Calculated properties

MgBe$_{3}$Se$_{3}$Te in Pmm2; PBEsol; static ε$_{r}$ 8.4
PtPdAgIn in Pmmm; r2SCAN; intrinsic resistivity at 300 K 8.9 micro-ohm cm
Ca$_{2}$Ag$_{17}$ in R$\bar{3}$m; r2SCAN; absorption cross section per unit volume of a small sphere in water from 400 to 700 nm 57 μm²/μm³; absorption cross section per unit volume of a small sphere in water from 700 to 1350 nm 1.3 μm²/μm³
V$_{2}$CdBr$_{6}$, neutral vanadium antisite on the bromine site (next to 3 V) in a sheet, simulation box of 27 atoms; HSE06 (remark: not the ground state; doubtful); calculated maximum bandgap in the neighbourhood of the Fermi energy 1.834 eV; calculated HOMO-LUMO gap 1.834 eV; total spin moment per cell 10 Bohr magnetons; largest atomic spin magnetic moment 2.596 Bohr magnetons
La$_{5}$Sb$_{2}$AsN in P4/mmm; r²SCAN+rVV10; mean Bader charge on lanthanum atoms 1.45 e; mean Bader charge on antimony atoms -1.82 e; mean Bader charge on arsenic atoms -1.86 e; mean Bader charge on nitrogen atoms -1.77 e
Cu2AuGaTe4 in I-42m; r²SCAN+rVV10 (remark: metallic, and in good metals electrons carry most of the heat); K/G 5.62; P-wave velocity V$_{P}$ 3.31 km s⁻¹; shear-wave speed c$_{s}$ 1.25 km s⁻¹; mean acoustic wave velocity 1.42 km s⁻¹; Debye temperature (Θ$_{D}$) 141 K; amorphous limit of the lattice thermal conductivity 0.36 W/m·K
NaAgPuCl5 in C2/c; r²SCAN+rVV10; c-axis hole effective mass 25 m₀
Nb$_{2}$W in Fmmm; r2SCAN; V$_{zz}$(Nb) -2.38 ×10²¹ V/m²; asymmetry parameter of the electric field gradient at Nb 0.88; size of the Nb NMR quadrupolar coupling C$_{Q}$ 18.4 MHz; highest-frequency Nb NQR line 2.87 MHz; V$_{zz}$(W) -8.82 ×10²¹ V/m²; asymmetry parameter of the electric field gradient at W 0.86
SnP$_{2}$O$_{6}$F$_{2}$ in P$\bar{3}$; r²SCAN and r²SCAN+rVV10; static ε$_{r}$ 4.8
GaAs(111)B [F$\bar{4}$3m] covered by TlBiTe$_{2}$(0001) [R$\bar{3}$m]; r²SCAN+rVV10 with HSE06 band edges; valence band offset E$_{v}$(film) − E$_{v}$(substrate) -0.466 eV; conduction band offset E$_{c}$(film) − E$_{c}$(substrate) -1.58 eV
RaPb2AtF5 in P4/nmm; r2SCAN; E$_{hull}$ 0.0 meV per atom; crystal density 8.16 g/cc; SOC-corrected formation energy -2.685 eV/atom
chalcopyrite CuGaTe$_{2}$, $\mathrm{Ti_{Cu}}$ center, 1/8 substitution; PBEsol (remark: doubtful: the moment doesn't fit the electron count, so bands are partly filled on this k-mesh); total spin moment per cell 2.184 Bohr magnetons; largest atomic spin magnetic moment 1.306 Bohr magnetons